DFT results

crystal  symmetry  method  remark  result
CuAu-type MgIn  -  DFT (r2SCAN)  -  formation energy -0.14 eV/atom
Hf6Ru3Au4Sn7  R3  DFT (r2SCAN)  -  net magnetization 0.00 μB/atom
Sr in Ga30In6N36  -  VASP (PBE)  -  trap energy measured from the top of the valence band 0.5164 eV; log₁₀ of the hole capture constant c$_{p}$ -6.41 cm³/s; deep-level transient spectroscopy (DLTS) peak temperature 242 K; PL energy 1.80 eV
rhombohedral RbPbF$_{3}$  R3c  hybrid DFT (HSE06)  -  calculated direct band gap 5.65 eV
orthorhombic MnFeVO$_{4}$  Imma  DFT (r2SCAN)  -  average volume per atom 10.7 Å³ per atom
rocksalt SrS  Fm-3m  DFT (PBEsol)  -  Poisson's ratio (Hill) 0.233; polycrystalline longitudinal elastic wave velocity v$_{l}$ 5.160 km/s; S-wave velocity of the polycrystalline material 3.044 km/s; Debye characteristic temperature from elastic data 336.5 K
zincblende GeC  F-43m  DFT (PBEsol)  without LO-TO splitting  highest optical phonon frequency at Γ 660 1/cm
rhombohedral AlBNAs  R3m  DFT (PBEsol)  -  bulk elastic modulus 153 GPa
tetragonal Na$_{4}$Bi$_{2}$Te  I4/mmm  DFT (r2SCAN)  -  lowest plasma energy E$_{p}$ over electric-field directions 0.23 eV; total solar absorptance of a smooth, flat surface 39 %; plasmonic quality factor −ε$_{1}$/ε$_{2}$ at 633 nm 1.83; R at 633 nm 66 %; light transmittance τ$_{v}$ of a layer of thickness 10 nm under daylight illumination 89 %
tetragonal Mo$_{5}$Si$_{3}$  I4/mcm  DFT (r2SCAN)  -  total solar absorptance of a smooth, flat surface 38 %; plasmonic quality factor −ε$_{1}$/ε$_{2}$ at 633 nm 0.00; R at 633 nm 55 %; reflectance difference between polarizations at 633 nm 5 points; middle principal plasma frequency normalised by the highest 1
rocksalt HoSe  Fm-3m  DFT (r2SCAN)  -  volumetric mass density 8.75 g/cc; energy relative to the most stable decomposition products 8 meV per atom; total density of states (TDOS) at E$_{F}$ 0.46 per eV per atom
vacancy-ordered double perovskite Rb2SnBr6  Fm-3m  r²SCAN+rVV10  -  volumetric mass density 4.30 g/cc; energy relative to the most stable decomposition products -103 meV per atom; cohesive energy (E$_{coh}$) 2.96 eV/atom
cubic perovskite CsCaCl$_{3}$  Pm-3m  r²SCAN+rVV10  -  formation energy -2.69 eV/atom
tetragonal Li$_{2}$GeVO$_{5}$  P4/nmm  r²SCAN+U  -  volumetric mass density 3.78 g/cc; energy relative to the most stable decomposition products 0 meV per atom
monoclinic BiMnTeO$_{6}$  C2/c  r²SCAN+U  the magnetic order is undecided  largest atom-resolved magnetic moment 3.37 μB; spontaneous magnetization 0.40 T; energy of the lowest non-ferromagnetic order relative to the ferromagnetic state 0.0 meV per magnetic atom
Mg2ZnWN4  Pmn21  hybrid DFT (HSE06)  -  calculated electronic band gap 4.36 eV